| compound | symmetry | method | result |
|---|---|---|---|
| trigonal potassium silver cerium chloride (KAgCeCl6) | P-31c | r2SCAN+rVV10 | hole mass (in the ab plane) 24 m_e |
| Mg2ZnF6 | Pnnm | r²SCAN | hole mass (along b) 5.4 m_e; hole mass (along a) 15 m_e |
| triclinic FeO24P6Sb2V3 | P1 | r2SCAN+U | hole mass (at 3° from the normal to the ac plane) 4.5 m_e |
| rhombohedral magnesium scandium chromium sulfide (Mg2Sc3CrS8) | R-3m | r²SCAN | hole mass (in the ab plane) 1.0 m_e; hole mass (along c) 4.3 m_e |
| SbNSe | P21/c | r2SCAN+rVV10 | hole mass (along c) 0.32 m_e; hole mass (along b) 0.42 m_e |
| triclinic MoO5S | P-1 | r2SCAN+U | hole mass (along [011]) 0.22 m_e; hole mass (at 21° from [1−11]) 26 m_e |
| triclinic C24H22O12P4Rb2 | P-1 | r2SCAN+rVV10 | hole mass (at 21° from the normal to the bc plane) 6.1 m_e; hole mass (at 17° from [1−10]) 26 m_e |
| monoclinic lithium chromium protactinium oxide (Li2Cr2PaO7) | Cm | r2SCAN+U | hole mass (along b) 0.68 m_e; hole mass (along a) 4.7 m_e |